{"formula": "RuCu2Cl6", "sg": "R-3, no. 148", "xc": "r2SCAN+rVV10", "mean Bader charge on copper atoms [e]": 0.79, "mean Bader charge on ruthenium atoms [e]": 1.27, "mean Bader charge on chlorine atoms [e]": -0.47}
{"formula": "V3WRu2", "sg": "P4/mmm", "xc": "r2SCAN meta-GGA", "shear modulus [GPa]": 113, "E [GPa]": 298, "Poisson ratio (ν)": 0.31, "density ρ [g/cc]": 10.9, "K [GPa]": 262, "universal anisotropy factor AU": 0.07}
{"formula": "AuPt4La2Si3", "sg": "P-4m2, no. 115", "xc": "r2SCAN meta-GGA", "unscreened free-electron (Drude) plasma energy [eV]": 4.33, "smallest principal Drude plasma energy ħω_p [eV]": 2.67, "lowest plasmon energy [eV]": 14.73, "localized surface plasmon resonance quality factor −ε1/ε2 at 633 nm": 0.15, "solar absorptance of an opaque sample [%]": 43, "luminous transmittance T_lum for a 10 nm thin film [%]": 34}
{"formula": "Mg3Sb", "sg": "Pm-3m, no. 221", "case": "121Sb Mössbauer spectrum", "xc": "r2SCAN meta-GGA", "isomer shift at Sb nuclei (InSb standard) [mm/s]": -0.05, "Sb quadrupole coupling constant [mm/s]": 0.00}